When tetragonal K2Ga3 (I4/mmm) is calculated with r2SCAN, the highest LO frequency of the IR-active modes is 200 cm-1. When VTe4 (P4/mcc) is calculated with HSE06, the computed band gap is 0.00 eV. We ran r2SCAN on Sr3Ga2Ge2 (Immm) and found that its unscreened intraband plasma energy is 2.44 eV, its minimum unscreened plasma energy over polarizations is 0.98 eV, its energy of the lowest plasmon mode is 0.69 eV, its interband absorption edge is 0.62 eV, its width of the transparency window above the plasmon is 0.00 eV and its absorptance averaged over the solar spectrum in the opaque limit is 58 %. We ran r2SCAN on tetragonal Y4CuSe3 (I4/mmm) and found that its electronic DOS at the Fermi energy is 0.70 per eV per atom.